hafnium indium nitride (Hf2InN) in R3m was studied in r²SCAN+rVV10, where its unit-cell volume (hexagonal axes, Z = 3) equals 198.7 Å³.
Within r²SCAN, silicon carbide in Pbam is found to have a unit-cell volume of 168.5 Å³, a number of formula units Z of 8 and a volume per atom of 10.53 Å³.
Sn2Ge9Pb in P3m1 was studied in GFN1-xTB (tight binding), where its unit-cell volume equals 322.7 Å³ and its number of formula units Z equals 1.
TiV2C2 in C2/m was studied in r²SCAN+SOC, where its cell volume V equals 110.5 Å³ and its number of formula units Z equals 2.
Y2PtP2S in R-3m was studied in r²SCAN+rVV10, where its unit cell volume (hexagonal axes, 18 atoms) equals 346.5 Å³.
Within GFN1-xTB (tight binding), NbWS3Se in R3m is found to have a cell volume (hexagonal axes) of 302.6 Å³, a number of formula units Z of 3 and a volume per atom of 16.81 Å³.
hafnium chromium nitride (HfCrN) in P4/nmm was studied in r²SCAN, where its volume of the conventional unit cell equals 70.92 Å³ and its number of atoms in the cell equals 6.
Within r²SCAN+SOC, Al3Ga4Sb4As3 in Imm2 is found to have a conventional cell volume of 738.8 Å³ and a number of atoms in the cell of 28.
Within BEEF-vdW, intermetallic LuCuGa in P63/mmc is found to have a volume of the conventional unit cell of 111.9 Å³ and a number of atoms in the cell of 6.
intermetallic La5Ag3 in I4/mcm was studied in r²SCAN, where its cell volume equals 988.2 Å³ and its number of atoms in the cell equals 32.
francium rubidium vanadium fluoride (Fr2Rb2V3F10) in C2/m was studied in r²SCAN+U, where its cell volume equals 625.9 Å³, its number of formula units Z equals 2 and its volume per atom equals 18.41 Å³.
V2WO7 in P-1 was studied in r²SCAN+U+rVV10, where its conventional cell volume equals 432.8 Å³, its number of formula units Z equals 4 and its volume per atom equals 10.82 Å³.
Within MACE-MPA-0 (machine-learned potential), Pt3BiSb2 in Cmcm is found to have a conventional cell volume (Z = 4) of 531.7 Å³.
Within r²SCAN+D3(BJ), intermetallic MgRh5 in R32 is found to have a unit cell volume (hexagonal axes, Z = 3) of 248.7 Å³ and a volume per atom of 13.82 Å³.
Zr3Si3N8 in R3 was studied in GGA-PBE, where its unit-cell volume (hexagonal axes) equals 504.6 Å³ and its number of atoms in the cell equals 42.
Within HSE, hafnium titanium oxide (Hf2Ti2O) in P-3m1 is found to have a volume of the conventional unit cell of 82.20 Å³ and a number of atoms in the cell of 5.
Within revPBE, barium calcium niobium oxide (BaCaNb2O6) in P4/mmm is found to have a unit cell volume (10 atoms) of 137.6 Å³.
Within MACE-MPA-0 (machine-learned potential), ordered NiSe0.5Te0.5 in P-6m2 is found to have a unit cell volume of 69.01 Å³ and a number of atoms in the cell of 4.
Within mBEEF, intermetallic SrPb3 in Pm-3m is found to have a cell volume of 124.8 Å³ and a number of formula units Z of 1.
TlDy2CuS4 in Cmcm was studied in r²SCAN, where its unit cell volume (Z = 4) equals 732.2 Å³ and its volume per atom equals 22.88 Å³.
Within r²SCAN+rVV10, monoclinic chromium tribromide is found to have a volume of the unit cell of 425.4 Å³, a number of atoms in the cell of 16 and a volume per atom of 26.59 Å³.
inverse spinel magnesium indium sulfide in Imma was studied in HSEsol, where its volume of the unit cell (28 atoms) equals 604.8 Å³.
intermetallic MgZnAl in F-43m was studied in AM05, where its unit cell volume (Z = 4) equals 229.1 Å³ and its volume per atom equals 19.09 Å³.
silver barium tantalum oxide (Ag3BaTa3O10) in Fmm2 was studied in GGA-PBE, where its unit cell volume (68 atoms) equals 980.6 Å³.